Computed values

With MACE-MPA-0 (machine-learned potential), we obtain for Ni8CoMn2Fe [#162] a conventional cell volume of 134.3 Å³ and a number of formula units Z of 1.